- manganochromite (manganese chromite), (1 0 0) slab: r²SCAN+U surface energy 1.52 J/m²
- Cs2Se3Sn (C2/m), (1 1 -2) slab: r²SCAN+rVV10 surface energy 0.26 J/m²